DFT results

DFT-HSE06 gives Na3Sc2PuS6 (space group C2/m) a calculated band gap of 2.37 eV.

DFT-r2SCAN gives the barium chromium fluoride BaCrF6 (space group Fm-3m) (cell parameters taken from SrCrF6) a mean nearest-neighbour (NN) spacing of 1.873 angstrom and a mean bond length between the Ba site and its 6 nearest neighbours of 2.439 angstrom.

DFT-r2SCAN predicts that YNi5Al7 (space group Imm2) has a resistivity × MFP, worst axis of 37.9 ×10⁻¹⁶ Ω m².

r2SCAN+rVV10 predicts that the thallium scandium plutonium sulfide Tl3ScPu2S6 (space group C2/m) has a DOS effective mass m_d* of the conduction band of 14 m_0, an effective density of states at the conduction band edge at 300 K of 1.3e+21 cm⁻³, an energy separation to the next conduction band of the same spin of 0.00 eV, a density-of-states mass m_d* for holes of 16 m_0, a 300 K effective density of valence-band states N_V of 1.5e+21 cm⁻³ and an energy offset ΔE to the next same-spin valence band of 0.00 eV.